Calculated properties

Compound; Space group; Functional; Result
ScSeCl; Pmmn, #59; rev-vdW-DF2; "unit cell volume 148.0 Å³; number of atoms in the cell 6"
intermetallic Pt6Cu2Zn; Fmmm, #69; MACE-MPA-0 (machine-learned potential); "volume of the unit cell 526.0 Å³; number of atoms in the cell 36"
intermetallic Hf4PtZn; C2/m, #12; SevenNet-l3i5 (machine-learned potential); "unit cell volume (12 atoms) 238.0 Å³; volume per atom 19.84 Å³"
intermetallic Cr8Re; I4/mmm, #139; DFT (r2SCAN); "cell volume V 231.3 Å³; number of formula units Z 2"
intermetallic ZrAuGa; C2/m, #12; BEEF-vdW; "cell volume V 226.1 Å³; number of atoms in the cell 12"
Sr4Ni2O3(PO4)2; R-3m; DFT (r2SCAN); unit cell volume (hexagonal axes, Z = 3) 714.8 Å³
magnesium beryllium zinc selenide MgBe2ZnSe4; P-42m, #111; DFT (r2SCAN); "cell volume 165.4 Å³; number of formula units Z 1"
CdC4O4; I4/mcm, #140; DFT (r2SCAN); cell volume (36 atoms) 389.5 Å³
Ta4Co2Cu3Al3; Amm2; DFT (PBE); "cell volume V 338.4 Å³; number of atoms in the cell 24"
GaV2C MAX phase; -; hybrid DFT (HSE06); volume of the conventional unit cell (8 atoms) 92.70 Å³
ilmenite-type NbNaO3; R-3, #148; PET-MAD-S 1.6 (machine-learned potential); "unit cell volume (hexagonal axes) 382.8 Å³; number of formula units Z 6"
Hf2Zr2CN3; Pmm2; PET-OMat-S (machine-learned potential); "volume of the conventional unit cell 97.04 Å³; number of formula units Z 1"
rhombohedral GeTe; -; DFT (r2SCAN); "cell volume (hexagonal axes) 167.9 Å³; number of formula units Z 3"
intermetallic PtCu2; Cmcm, #63; PET-OMat-S (machine-learned potential); "conventional cell volume 158.4 Å³; number of formula units Z 4; volume per atom 13.20 Å³"
PbSnBe2PAs3; P1, #1; MACE-MPA-0 (machine-learned potential); conventional cell volume (Z = 1) 179.5 Å³
iron germanide FeGe2; I4/mcm, #140; DFT (r2SCAN); "unit cell volume 172.0 Å³; number of atoms in the cell 12; volume per atom 14.33 Å³"
SrBiO3; R-3; DFT (r2SCAN); "cell volume V (hexagonal axes) 498.9 Å³; number of atoms in the cell 30; volume per atom 16.63 Å³"
palladium sulfide PdS; P6_3/mmc, #194; DFT (PBEsol); unit cell volume (Z = 2) 62.88 Å³
manganese iron sulfide MnFeS2; I-42d, #122; DFT (r2SCAN); "cell volume V (Z = 4) 320.8 Å³; volume per atom 20.05 Å³"
CaSr3Si2O8; C2/c, #15; DFT (r2SCAN); "unit cell volume 781.8 Å³; number of formula units Z 4"
Al3InSb2As2; Cm, #8; PET-MAD-S 1.6+D3(BJ) (machine-learned potential); volume of the conventional unit cell (16 atoms) 430.8 Å³
Pb3Rb4P4S15; P1, #1; DFT (r2SCAN); "volume of the unit cell 774.8 Å³; number of atoms in the cell 26"
Hf2TiSiGe; Cm; DFT (r2SCAN); "unit-cell volume 355.2 Å³; number of formula units Z 4"
cobalt palladium nickel germanide CoPd2NiGe4; Pm, #6; MACE-MPA-0 (machine-learned potential); "conventional cell volume 119.8 Å³; number of atoms in the cell 8"